DFT results

compound; symmetry; method; result
SnCuZr; #62; DFT (r2SCAN); "elastic constant C11 170 GPa; elastic constant C12 104 GPa; elastic constant C13 74.7 GPa; elastic constant C22 167 GPa; elastic constant C23 105 GPa; elastic constant C33 194 GPa"
TmDyK₂S₄; #10; r2SCAN+rVV10; formation energy per atom -2.21 eV/atom
CoFeCaAs₂; #119; DFT (r2SCAN); "abs(CQ) for As 48.3 MHz; highest ν_NQR(As) 25.5 MHz"
UGd₂S₅; #62; DFT (r2SCAN); "Bader partial charge averaged over Gd sites 1.95 e; Bader partial charge averaged over U sites 2.13 e; Bader partial charge averaged over S sites -1.20 e"
ZrGeO₄; #141; DFT (r2SCAN); CBM effective mass 0.74 m0
CuAcIO₆; #5; DFT (r2SCAN); saturation magnetic polarisation Js 0.091 T
Ga₅Co₃Y₂; #72; r2SCAN + SOC; "anisotropy constant K 0.38 MJ/m³; magnetic anisotropy ΔE 0.13 meV per magnetic atom; μ₀M_spin 0.06 T"
alpha-PtNa₂O₃; -; r2SCAN + SOC; "electrical conductivity per relaxation time σ/τ of the undoped material in its most conductive direction at 900 K 0.00017 ×10¹⁸ per Ω m s; undoped electrical conductivity over relaxation time along the second principal axis at 900 K 0.00014 ×10¹⁸ per Ω m s; undoped σ/τ along the least conducting axis at 900 K 4.9e-05 ×10¹⁸ per Ω m s"